DFT results

MACE-MPA-0 (machine-learned potential) run on Bi1 Li2 Nb1 O6 (space group R-3, #148) finished: unit cell volume (hexagonal axes) = 357.0 Å³, number of atoms in the cell = 30
PBEsol run on K2RuBr6 (space group C2/m) finished: volume of the conventional unit cell (Z = 2) = 525.0 Å³, volume per atom = 29.17 Å³
PBEsol run on GaY3N4 (space group P-43m) finished: unit-cell volume (Z = 1) = 128.7 Å³
r2SCAN run on IrF4 (space group Fdd2) finished: unit cell volume (40 atoms) = 510.0 Å³
LDA run on potassium tetrafluoroaurate (space group I4/mcm, #140) finished: unit-cell volume = 373.6 Å³, number of atoms in the cell = 24
r2SCAN-L run on Ag2 Ba1 Se2 (space group I4/mmm, #139) finished: unit cell volume (10 atoms) = 252.0 Å³, volume per atom = 25.20 Å³
PBEsol run on Ba1 Hf2 O6 Sr1 (space group Amm2, #38) finished: volume of the conventional unit cell = 282.1 Å³, number of formula units Z = 2
r2SCAN+U run on Co1 Cs1 O2 (space group Ima2, #46) finished: unit-cell volume (Z = 4) = 288.3 Å³
PBE+D3(BJ) run on Ga1 In1 Se1 Te1 (space group P-3m1, #164) finished: volume of the conventional unit cell = 236.4 Å³, number of atoms in the cell = 8
revTPSS run on Ag2 Hg1 Si1 (space group F-43m, #216) finished: unit cell volume (Z = 4) = 285.4 Å³
r2SCAN+rVV10 run on Br2 Cl1 Cs1 Pb1 (space group Pnma, #62) finished: cell volume V (20 atoms) = 754.4 Å³
PET-MAD-S 1.6+D3(BJ) (machine-learned potential) run on BaLuLiTe3 (space group P21/m) finished: unit cell volume = 386.8 Å³, number of formula units Z = 2
r2SCAN run on Ni7S16 (space group R-3) finished: cell volume V (hexagonal axes) = 1087 Å³, number of atoms in the cell = 69, volume per atom = 15.75 Å³
MACE-MPA-0 (machine-learned potential) run on As1 Ga1 In2 Sb2 (space group Imm2, #44) finished: unit cell volume (Z = 2) = 381.6 Å³
r2SCAN run on LiCu3ZrSe4 (space group P-43m) finished: unit cell volume (Z = 1) = 196.4 Å³
r2SCAN run on ZnMoN2 (space group P63mc) finished: volume of the unit cell = 84.38 Å³, number of atoms in the cell = 8
r2SCAN+D3(BJ) run on Cd2 Mg1 S3 (space group P-3m1, #164) finished: cell volume V = 114.5 Å³, number of atoms in the cell = 6, volume per atom = 19.09 Å³
r2SCAN run on Se5 Ta1 V1 (space group Cmmm, #65) finished: conventional cell volume = 1033 Å³, number of atoms in the cell = 28
PBEsol run on Ba2 Ca1 O6 Ta1 (space group C2/m, #12) finished: unit cell volume = 301.6 Å³, number of formula units Z = 2, volume per atom = 15.08 Å³
PBEsol run on SnBi3 (space group R-3m) finished: unit cell volume (hexagonal axes) = 764.6 Å³, number of atoms in the cell = 24
r2SCAN run on Mg23 Y6 (space group Fm-3m, #225) finished: unit cell volume = 2879 Å³, number of atoms in the cell = 116
TPSS run on zincblende cadmium selenide (space group F-43m, #216) finished: volume of the unit cell (8 atoms) = 238.5 Å³
SevenNet-l3i5 (machine-learned potential) run on Al3 In1 P4 (space group Pmm2, #25) finished: cell volume = 176.9 Å³, number of formula units Z = 1
PET-OMat-S (machine-learned potential) run on VPt5Ag2 (space group I4/mmm) finished: cell volume V = 252.2 Å³, number of atoms in the cell = 16